DFT results

We ran r²SCAN on the Cu/ZnSe(110) interface and found that its energy per unit interface area is 1.22 J/m2.

When the Ta/AlSb(001) interface is calculated with r²SCAN, the energy per unit interface area is 0.93 J/m2.

We ran r²SCAN on the LaB6/O-terminated diamond(100) interface and found that its energy per unit interface area is -1.78 J/m2.